Computed values

hexagonal Ba2CeO4 in P-62m, #189
functional: r²SCAN
conventional cell volume (Z = 3): 376.7 Å³

WMoCSi in P3m1
functional: GGA-PBE
volume of the conventional unit cell (4 atoms): 50.45 Å³

tetragonal ThPt2Ge2 in I4/mmm, #139
functional: GGA-PBEsol
volume of the conventional unit cell (Z = 2): 187.9 Å³

LaNiO3 in Imma
functional: r²SCAN
unit cell volume: 222.5 Å³
number of formula units Z: 4

Ca2N in P-3m1
functional: GGA-PBEsol
unit cell volume: 69.84 Å³
number of atoms in the cell: 3
volume per atom: 23.28 Å³

orthorhombic W3VCN in Imm2, #44
functional: r²SCAN
unit cell volume (12 atoms): 141.0 Å³

orthorhombic CsKTeI4 in Pmmm, #47
functional: r²SCAN
unit cell volume (Z = 1): 349.8 Å³
volume per atom: 49.97 Å³

tetragonal U2CuP3S in P4/nmm, #129
functional: r²SCAN
cell volume (Z = 2): 256.9 Å³
volume per atom: 18.35 Å³